Computed values

TASK gives SrB₂PtO₆ in R3̄ (-1.2% equibiaxial strain in (0001)) an electron effective mass m* of 2.35 m0.